DFT results

MnGa3O6 (P1) was studied in r2SCAN+U, where its unit cell volume equals 98.40 Å³ and its number of formula units Z equals 1.
Within r2SCAN+SOC, Ga2Ag2LaSr (P-3m1) is found to have a unit cell volume of 150.6 Å³, a number of atoms in the cell of 6 and a volume per atom of 25.11 Å³.
Within PET-OMat-S (machine-learned potential), Al4Ga4AsPSb6 (Cm) is found to have a unit cell volume of 904.3 Å³ and a number of formula units Z of 2.
Within r2SCAN+SOC, W5Ta2 (R-3m) is found to have a unit cell volume (hexagonal axes) of 344.4 Å³, a number of formula units Z of 3 and a volume per atom of 16.40 Å³.
Within GFN1-xTB (tight binding), Cu6Pt (R-3m) is found to have a unit cell volume (hexagonal axes) of 304.1 Å³ and a number of atoms in the cell of 21.
IrLaCa (I4mm) was studied in BLYP, where its unit cell volume (6 atoms) equals 178.9 Å³.
Ti3Nb2C5 (C2/m) was studied in r2SCAN+SOC, where its unit cell volume (20 atoms) equals 212.2 Å³ and its volume per atom equals 10.61 Å³.
Within r2SCAN, Al2SiCN2 (R3m) is found to have a unit cell volume (hexagonal axes, 36 atoms) of 373.7 Å³.